{"formula": "rhombohedral RbFeF6", "sg": "No. 148", "xc": "DFT-r2SCAN", "volume of the conventional unit cell (hexagonal axes, 24 atoms) [Å³]": 349.4, "volume per atom [Å³]": 14.56}
{"formula": "TiW3", "sg": "Immm", "xc": "DFT-HSE06", "volume of the conventional unit cell [Å³]": 126.1, "number of formula units Z": 2}
{"formula": "monoclinic In6NSb3As2", "sg": "No. 8", "xc": "PET-MAD-S 1.6 (machine-learned potential)", "volume of the conventional unit cell [Å³]": 689.3, "number of formula units Z": 2, "volume per atom [Å³]": 28.72}
{"formula": "open-framework elemental silicon (Si24)", "sg": "No. 63", "xc": "r²SCAN+rVV10", "volume of the conventional unit cell [Å³]": 517.9, "number of atoms in the cell": 24, "volume per atom [Å³]": 21.58}
{"formula": "cubic K2TiIrO6", "sg": "No. 225", "xc": "DFT-r2SCAN", "volume of the conventional unit cell [Å³]": 470.4, "number of formula units Z": 4}
{"formula": "orthorhombic Sc2ZrN", "sg": "No. 71", "xc": "rev-vdW-DF2", "volume of the conventional unit cell [Å³]": 144.4, "number of atoms in the cell": 8, "volume per atom [Å³]": 18.05}
{"formula": "triclinic Ga6AsP4N", "sg": "No. 1", "xc": "PBEsol+D3", "volume of the conventional unit cell (12 atoms) [Å³]": 225.6}
{"formula": "orthorhombic CuMg14HgO16", "sg": "No. 47", "xc": "r²SCAN+U", "volume of the conventional unit cell [Å³]": 311.4, "number of formula units Z": 1, "volume per atom [Å³]": 9.730}
{"formula": "orthorhombic ZrGe2 (zirconium digermanide)", "sg": "No. 70", "xc": "DFT-r2SCAN", "volume of the conventional unit cell [Å³]": 434.2, "number of atoms in the cell": 24}
{"formula": "Hg2AlBr2Cl3", "sg": "P21", "xc": "r²SCAN+rVV10", "volume of the conventional unit cell [Å³]": 464.2, "number of atoms in the cell": 16}
{"formula": "trigonal Ti29N30", "sg": "No. 156", "xc": "DFT-r2SCAN", "volume of the conventional unit cell (Z = 1) [Å³]": 559.3}
{"formula": "tetragonal YPt2InBi", "sg": "No. 129", "xc": "PET-MAD-S 1.6 (machine-learned potential)", "remark": "doubtful: it relaxed to a cell whose proportions differ from the given one's by over 8%", "volume of the conventional unit cell [Å³]": 237.6, "number of formula units Z": 2}
{"formula": "tetragonal Mn6ZnInC2", "sg": "No. 123", "xc": "MACE-MPA-0 (machine-learned potential)", "volume of the conventional unit cell [Å³]": 121.0, "number of atoms in the cell": 10}
{"formula": "rhombohedral MgTcO3", "sg": "No. 161", "xc": "DFT-r2SCAN", "volume of the conventional unit cell (hexagonal axes) [Å³]": 316.8, "number of formula units Z": 6}
{"formula": "tetragonal ZrS2 (zirconium disulphide)", "sg": "No. 141", "xc": "DFT-r2SCAN", "volume of the conventional unit cell [Å³]": 289.3, "number of formula units Z": 4}
{"formula": "hexagonal Co3ZnSn2", "sg": "No. 187", "xc": "DFT-r2SCAN", "volume of the conventional unit cell [Å³]": 97.74, "number of formula units Z": 1}
{"formula": "trigonal Ga2NP", "sg": "No. 156", "xc": "DFT (LDA)", "volume of the conventional unit cell (Z = 1) [Å³]": 61.28, "volume per atom [Å³]": 15.32}
{"formula": "tetragonal K2CaBr4", "sg": "No. 139", "xc": "DFT-HSE06", "volume of the conventional unit cell (14 atoms) [Å³]": 538.1}
{"formula": "cubic HfWMn4", "sg": "No. 216", "xc": "SevenNet-l3i5 (machine-learned potential)", "volume of the conventional unit cell (24 atoms) [Å³]": 322.2, "volume per atom [Å³]": 13.42}
{"formula": "La2AgCuSi2", "sg": "P-6m2", "xc": "DFT-r2SCAN", "volume of the conventional unit cell [Å³]": 135.9, "number of atoms in the cell": 6}
{"formula": "tetragonal LuAlTe", "sg": "No. 129", "xc": "DFT-PBEsol", "volume of the conventional unit cell (6 atoms) [Å³]": 141.5}
{"formula": "tetragonal Zr2Cu2GeSiP2", "sg": "No. 115", "xc": "DFT-PBEsol", "volume of the conventional unit cell [Å³]": 120.2, "number of atoms in the cell": 8, "volume per atom [Å³]": 15.03}
{"formula": "orthorhombic Mo2C (molybdenum hemicarbide)", "sg": "No. 60", "xc": "DFT-PBE", "volume of the conventional unit cell [Å³]": 149.8, "number of atoms in the cell": 12}
{"formula": "trigonal Ti2SnHfS8", "sg": "No. 156", "xc": "r²SCAN+rVV10", "volume of the conventional unit cell (Z = 1) [Å³]": 252.2}